AgCu2Al (space group I4/mmm) / DFT-HSE06 / cell volume V (Z = 2) 111.9 Å³
Zr₂TiCo₂Si₃ (space group Cmc2₁, orthorhombic) / DFT-HSE06 / cell volume V (32 atoms) 467.8 Å³
Cu2ScGaO4 (space group P-3m1) / DFT-PBE / cell volume V (Z = 1) 97.79 Å³
In2GaBAs4 (space group Pm) / DFT-PBEsol / cell volume V 180.7 Å³ / number of formula units Z 1 / volume per atom 22.59 Å³
TiCuAl2 (space group P4/mmm) / PET-OMat-S (machine-learned potential) / cell volume V 58.81 Å³ / number of formula units Z 1
CuMgInTe₃ (space group Cm, monoclinic) / r2SCAN+rVV10 / cell volume V 372.2 Å³ / number of formula units Z 2
Rb4CuAu3O8 (space group Cm) / DFT-r2SCAN / cell volume V 678.8 Å³ / number of formula units Z 2
K₂UOS₃ (space group Immm, orthorhombic) / DFT-r2SCAN / cell volume V (14 atoms) 360.6 Å³ / volume per atom 25.76 Å³
PbPr₂Se₄ (space group I4̄2d, tetragonal) / r2SCAN+rVV10 / cell volume V (Z = 4) 738.6 Å³
InGaAs2 (space group Cm) / PET-OMat-S (machine-learned potential) / cell volume V 426.0 Å³ / number of atoms in the cell 16
scheelite strontium tungstate (space group I4₁/a, tetragonal) / PET-OMAD-S (machine-learned potential) / cell volume V 346.1 Å³ / number of atoms in the cell 24
β-polonium / DFT (LDA) (remark: doubtful) / cell volume V (hexagonal axes, 3 atoms) 107.0 Å³